First-principles data

Q: What does r²SCAN+rVV10 give for InTaOI$_4$ (C2)?
A: The EFG V$_{zz}$ (In) is -1.09 ×10²¹ V/m², the (V$_{xx}$ − V$_{yy}$)/V$_{zz}$ at the In site is 0.41, the magnitude of the In quadrupole coupling constant is 20.4 MHz, the highest ν$_{NQR}$(In) is 3.35 MHz, the EFG V$_{zz}$ (Ta) is -65.0 ×10²¹ V/m² and the (V$_{xx}$ − V$_{yy}$)/V$_{zz}$ at the Ta site is 0.04.